formula; symmetry; case; theory; remark; result
TaNb4As5; R-3m; at 6 GPa; DFT-PBEsol; -; electronic DOS in a window of about ±0.2 eV centered on the Fermi energy 0.805 states/eV per atom
Ni2SnCuIn2; P-6m2; -; DFT-PBEsol; -; electronic DOS in a window of about ±0.2 eV centered on the Fermi energy 0.600 states/eV per atom
tetragonal MoCu4; I4/m, tetragonal; fixed MoNi4 cell; hybrid DFT (HSE06); -; electronic DOS in a window of about ±0.2 eV centered on the Fermi energy 0.454 states/eV per atom
trigonal Ti3VAl2C2; P3m1, trigonal; -; DFT (r2SCAN); -; electronic DOS in a window of about ±0.2 eV centered on the Fermi energy 0.408 states/eV per atom
trigonal Zr3S2Se2Te2; P3m1, trigonal; -; r²SCAN+rVV10; -; electronic DOS in a window of about ±0.2 eV centered on the Fermi energy 0.183 states/eV per atom
simple hexagonal Si; -; -; DFT (LDA); -; "electronic DOS in a window of about ±0.2 eV centered on the Fermi energy 0.369 states/eV per atom; average Fermi velocity 14.36 10⁵ m/s"
monoclinic Ti3Se4; C2/m, monoclinic; P = 6 GPa; TM; -; "electronic DOS in a window of about ±0.2 eV centered on the Fermi energy 0.668 states/eV per atom; degree of spin polarisation around E_F 2.94 %; max. atomic spin moment m_s 0.113 μB"
rhombohedral Sn3Si2; R-3m, rhombohedral; +1% biaxial strain parallel to (0001); SCAN; -; electronic DOS in a window of about ±0.2 eV centered on the Fermi energy 0.033 states/eV per atom
tetragonal CaCuGeSi2; I4mm, tetragonal; fixed CaPtGeSi2 cell; optB88-vdW; -; electronic DOS in a window of about ±0.2 eV centered on the Fermi energy 0.236 states/eV per atom
MgSc5Ni4; P4/mmm; (110) surface, 6.7 Å film; hybrid DFT (HSE06); doubtful; electronic DOS in a window of about ±0.2 eV centered on the Fermi energy 0.511 states/eV per atom
Zr3Se; -; (110)-oriented film, approximately 8 Å thick, with Hf on the outermost Zr sites; DFT-PBEsol; -; electronic DOS in a window of about ±0.2 eV centered on the Fermi energy 1.198 states/eV per atom
BaCu4As2; R-3m; -; DFT-PBEsol; -; electronic DOS in a window of about ±0.2 eV centered on the Fermi energy 0.296 states/eV per atom
trigonal FePtSe; P-3m1, trigonal; -; r²SCAN+D3(BJ); -; "electronic DOS in a window of about ±0.2 eV centered on the Fermi energy 0.606 states/eV per atom; degree of spin polarisation around E_F 3.36 %; max. atomic spin moment m_s 2.818 μB"
monoclinic TiSn2Se6; C2/m, monoclinic; -3% biaxial strain parallel to (001); r²SCAN+rVV10; -; electronic DOS in a window of about ±0.2 eV centered on the Fermi energy 0.189 states/eV per atom
rhombohedral Ta2ZnGa3; R-3m, rhombohedral; -; r²SCAN+SOC; -; electronic DOS in a window of about ±0.2 eV centered on the Fermi energy 0.219 states/eV per atom
monoclinic Hf2Mo; C2/m, monoclinic; fixed Ti2Mo cell; DFT (r2SCAN); -; electronic DOS in a window of about ±0.2 eV centered on the Fermi energy 0.758 states/eV per atom
hexagonal TaRu3; P6_3/mmc, hexagonal; (0001) surface, 4.3 Å thick; r²SCAN+D3(BJ)-ATM; -; electronic DOS in a window of about ±0.2 eV centered on the Fermi energy 1.149 states/eV per atom
monoclinic Y4AsSb2Se; P2/m, monoclinic; -; r²SCAN+SOC; -; electronic DOS in a window of about ±0.2 eV centered on the Fermi energy 0.235 states/eV per atom
hexagonal Zr6CuBi2; P-62m, hexagonal; -; DFT-PBEsol; -; electronic DOS in a window of about ±0.2 eV centered on the Fermi energy 0.825 states/eV per atom
orthorhombic MnLi5; Cmmm, orthorhombic; fixed MnPt5 cell; AM05; -; "electronic DOS in a window of about ±0.2 eV centered on the Fermi energy 0.687 states/eV per atom; degree of spin polarisation around E_F -40.87 %; max. atomic spin moment m_s 3.851 μB"
MgAuSb; -; (110)-oriented film, roughly 11 angstroms thick, using the ordered phase's crystallographic axes, outermost magnesium atoms replaced by tin; vdW-DF2; doubtful; electronic DOS in a window of about ±0.2 eV centered on the Fermi energy 0.289 states/eV per atom
tetragonal Zr2Ta5; I4/mmm, tetragonal; -; DFT (r2SCAN); -; electronic DOS in a window of about ±0.2 eV centered on the Fermi energy 1.309 states/eV per atom
tetragonal VNi7Ge2; I4/mmm, tetragonal; P = 4 GPa; DFT (r2SCAN); -; electronic DOS in a window of about ±0.2 eV centered on the Fermi energy 0.425 states/eV per atom
trigonal SrCaSi4; P-3m1, trigonal; -; DFT (r2SCAN); -; "electronic DOS in a window of about ±0.2 eV centered on the Fermi energy 0.162 states/eV per atom; direction-averaged Drude plasma frequency 2.948 eV; intraband plasma energy for polarisation parallel to the basal plane 3.195 eV; mean ρ_0 × λ over crystal directions 39.76 10⁻¹⁶ Ω m²; in-plane ρ_0 × λ (⊥ c) 33.82 10⁻¹⁶ Ω m²; ρλ along the c-axis 61.29 10⁻¹⁶ Ω m²"